Computed values

Calculations on monoclinic CuS2Y [P2/m] with r²SCAN yield an elastic constant (C11) of 139 GPa, an elastic constant (C12) of 47.1 GPa, an elastic constant (C13) of 38.1 GPa, an elastic constant (C22) of 151 GPa, an elastic constant (C23) of 34.6 GPa and an elastic constant (C33) of 123 GPa.
With r²SCAN, we obtain for monoclinic In2ScY6 [C2/m] an elastic constant (C46) of 1.1 GPa.
Calculations on hexagonal Ir6TaW [P-6m2] with r²SCAN yield an elastic constant (C11) of 657 GPa, an elastic constant (C12) of 210 GPa, an elastic constant (C13) of 212 GPa, an elastic constant (C33) of 715 GPa and an elastic constant (C44) of 183 GPa.
Calculations on trigonal Ge2K2O7Pb2 [P-3] with r²SCAN yield an elastic constant (C15) of 0.9 GPa.
With r2SCAN+U, we obtain for γ-manganese(IV) oxide [C2/m] an elastic constant (C11) of 340 GPa, an elastic constant (C12) of 127 GPa, an elastic constant (C13) of 160 GPa, an elastic constant (C22) of 460 GPa, an elastic constant (C23) of 97.9 GPa and an elastic constant (C33) of 197 GPa.
Calculations on cubic Ba4Cu3O9Sn [Pm-3n] with r²SCAN yield an elastic constant (C11) of 209 GPa, an elastic constant (C12) of 80.0 GPa and an elastic constant (C44) of 55.0 GPa.
With r²SCAN, we obtain for tetragonal AgCaFSe [P4/nmm] an elastic constant (C11) of 118 GPa, an elastic constant (C12) of 46.1 GPa, an elastic constant (C13) of 46.4 GPa, an elastic constant (C33) of 89.0 GPa, an elastic constant (C44) of 30.1 GPa and an elastic constant (C66) of 33.9 GPa.
With r²SCAN, we obtain for cubic CoMnTi2 [Fm-3m] an elastic constant (C11) of 362 GPa, an elastic constant (C12) of 97.7 GPa and an elastic constant (C44) of 79.5 GPa.